CrMn5O12 (space group C2/m, monoclinic) | r2SCAN+U+rVV10 | energy above hull (E_hull): 104 meV per atom | crystallographic density Dx: 4.58 g/cm3
Rb3HCl2 (space group P-3m1) | r2SCAN+rVV10 | energy above hull (E_hull): 12 meV per atom | atomisation energy per atom: 2.84 eV/atom | crystallographic density Dx: 2.81 g/cm3
MnKCsBr4 (space group P21/m, monoclinic) | r2SCAN+U+rVV10 | energy above hull (E_hull): 43 meV per atom | crystallographic density Dx: 3.66 g/cm3
Cs4Y3USe8 (space group R-3m) | r2SCAN+rVV10 | energy above hull (E_hull): 6 meV per atom | atomisation energy per atom: 4.67 eV/atom | crystallographic density Dx: 5.33 g/cm3 | formation energy per atom including spin-orbit coupling: -1.929 eV/atom
CuC8H16S4Br (space group I4, tetragonal) | r2SCAN+rVV10 | energy above hull (E_hull): 66 meV per atom | atomisation energy per atom: 4.04 eV/atom | crystallographic density Dx: 2.10 g/cm3
PuNa4O5 (space group I4/m, tetragonal) | r2SCAN+U | energy above hull (E_hull): 2 meV per atom | crystallographic density Dx: 5.38 g/cm3
C16H16HgN2O8S2 (space group P-1, triclinic) | r2SCAN+rVV10 | energy above hull (E_hull): 429 meV per atom | atomisation energy per atom: 4.62 eV/atom | crystallographic density Dx: 2.30 g/cm3 | formation energy per atom including spin-orbit coupling: -0.173 eV/atom
KPuTe4 (space group P4/nbm) | r2SCAN+rVV10 | energy above hull (E_hull): 0.0 meV per atom | atomisation energy per atom: 3.44 eV/atom | crystallographic density Dx: 6.41 g/cm3 | formation energy per atom including spin-orbit coupling: -0.977 eV/atom
Sn7Cu2La6 (space group C2/m, monoclinic) | r²SCAN | energy above hull (E_hull): 9 meV per atom | atomisation energy per atom: 4.40 eV/atom | crystallographic density Dx: 6.98 g/cm3 | formation energy per atom including spin-orbit coupling: -0.790 eV/atom
Zn2Rb2Se2S (space group C2/m, monoclinic) | r2SCAN+rVV10 | energy above hull (E_hull): 37 meV per atom | atomisation energy per atom: 3.05 eV/atom | crystallographic density Dx: 4.33 g/cm3
IrYH6 (space group R-3m, rhombohedral) | r²SCAN | energy above hull (E_hull): 0.0 meV per atom | atomisation energy per atom: 3.68 eV/atom | crystallographic density Dx: 7.13 g/cm3 | formation energy per atom including spin-orbit coupling: -0.525 eV/atom
FeAcN2 (space group P3121, trigonal) | r²SCAN | energy above hull (E_hull): 0.0 meV per atom | atomisation energy per atom: 5.38 eV/atom | crystallographic density Dx: 8.15 g/cm3 | formation energy per atom including spin-orbit coupling: -0.937 eV/atom